As2BiS3Sc6 (C2/m, no. 12) by r²SCAN => mean Bader effective charge QB of Sc 1.63 e, mean Bader effective charge QB of Bi -1.44 e, mean Bader effective charge QB of As -1.80 e, mean Bader effective charge QB of S -1.58 e
MgNpS3 (P21/m, no. 11) by r²SCAN => mean Bader effective charge QB of Mg 1.70 e, mean Bader effective charge QB of Np 2.06 e, mean Bader effective charge QB of S -1.26 e
Hf4VIr3 (I4/mmm) by r²SCAN => mean Bader effective charge QB of Hf 1.53 e, mean Bader effective charge QB of V 0.12 e, mean Bader effective charge QB of Ir -2.08 e
CuMnS4Tl2 (Fddd, no. 70) by r²SCAN => mean Bader effective charge QB of Tl 0.67 e, mean Bader effective charge QB of Cu 0.58 e, mean Bader effective charge QB of Mn 1.14 e, mean Bader effective charge QB of S -0.76 e
Y3Cu11 (Immm) by r²SCAN => mean Bader effective charge QB of Y 1.71 e, mean Bader effective charge QB of Cu -0.47 e
Cs5Au4Br (Immm) by r²SCAN => mean Bader effective charge QB of Cs 0.80 e, mean Bader effective charge QB of Au -0.79 e, mean Bader effective charge QB of Br -0.84 e
Er2HfS5 (Pnma, no. 62) by r²SCAN => mean Bader effective charge QB of Er 1.98 e, mean Bader effective charge QB of Hf 2.25 e, mean Bader effective charge QB of S -1.24 e
NiRhV2 (P4/mmm, no. 123) by r²SCAN => mean Bader effective charge QB of V 0.91 e, mean Bader effective charge QB of Ni -0.65 e, mean Bader effective charge QB of Rh -1.16 e
Ca2Al(OH)6I·2H2O (P1, no. 1) by r2SCAN+rVV10 => mean Bader effective charge QB of Ca 1.63 e, mean Bader effective charge QB of Al 2.60 e, mean Bader effective charge QB of O -1.36 e, mean Bader effective charge QB of H 0.57 e, mean Bader effective charge QB of I -0.66 e
Ga3Nb4Ta (I4/mcm, no. 140) by r²SCAN => mean Bader effective charge QB of Ta 0.41 e, mean Bader effective charge QB of Nb 0.64 e, mean Bader effective charge QB of Ga -0.99 e
Tl3NpSb2Se6 (C2/m) by r2SCAN+rVV10 => mean Bader effective charge QB of Tl 0.54 e, mean Bader effective charge QB of Np 1.77 e, mean Bader effective charge QB of Sb 1.03 e, mean Bader effective charge QB of Se -0.91 e
NS5Y6 (C2/m, no. 12) by r²SCAN => mean Bader effective charge QB of Y 1.74 e, mean Bader effective charge QB of N -2.13 e, mean Bader effective charge QB of S -1.66 e
AlCrGe (Fdd2, no. 43) by r²SCAN => mean Bader effective charge QB of Cr 0.23 e, mean Bader effective charge QB of Al 1.10 e, mean Bader effective charge QB of Ge -1.32 e
LaRuY3 (Cm, no. 8) by r²SCAN => mean Bader effective charge QB of La 0.53 e, mean Bader effective charge QB of Y 0.70 e, mean Bader effective charge QB of Ru -2.65 e
Ca6GeIn5 (Cmmm, no. 65) by r²SCAN => mean Bader effective charge QB of Ca 1.31 e, mean Bader effective charge QB of In -1.21 e, mean Bader effective charge QB of Ge -1.81 e
Ba3In2O16P4 (P21/c, no. 14) by r²SCAN => mean Bader effective charge QB of Ba 1.69 e, mean Bader effective charge QB of In 2.12 e, mean Bader effective charge QB of P 3.87 e, mean Bader effective charge QB of O -1.55 e
Ce2K2Se6Sn (C2/m, no. 12) by r2SCAN+rVV10 => mean Bader effective charge QB of K 0.81 e, mean Bader effective charge QB of Ce 1.84 e, mean Bader effective charge QB of Sn 0.99 e, mean Bader effective charge QB of Se -1.05 e
PdSc3Se (Cmcm, no. 63) by r²SCAN => mean Bader effective charge QB of Sc 1.42 e, mean Bader effective charge QB of Pd -2.59 e, mean Bader effective charge QB of Se -1.66 e
Na11O8Zn2 (Pmm2, no. 25) by r²SCAN => mean Bader effective charge QB of Na 0.83 e, mean Bader effective charge QB of Zn 1.21 e, mean Bader effective charge QB of O -1.45 e
ordered PbSe0.2S0.8 (I4/mmm, no. 139) by r2SCAN+rVV10 => mean Bader effective charge QB of Pb 1.03 e, mean Bader effective charge QB of Se -0.93 e, mean Bader effective charge QB of S -1.06 e
Cl10ORe2Tl3 (I4/mmm, no. 139) by r2SCAN+rVV10 => mean Bader effective charge QB of Tl 0.81 e, mean Bader effective charge QB of Re 2.04 e, mean Bader effective charge QB of O -0.92 e, mean Bader effective charge QB of Cl -0.56 e
BaSc2F8 (C2/m) by r²SCAN => mean Bader effective charge QB of Ba 1.75 e, mean Bader effective charge QB of Sc 2.28 e, mean Bader effective charge QB of F -0.79 e
BaCuSn4 (Cmcm) by r²SCAN => mean Bader effective charge QB of Ba 1.19 e, mean Bader effective charge QB of Cu -0.30 e, mean Bader effective charge QB of Sn -0.22 e
SrNi4Au8 (I4/mmm) by r²SCAN => mean Bader effective charge QB of Sr 1.46 e, mean Bader effective charge QB of Ni 0.28 e, mean Bader effective charge QB of Au -0.32 e